HSE06 predicts that Ba3Pt intermetallic (space group R-3, No. 148) has a net magnetic moment of 0.00 μB/formula unit.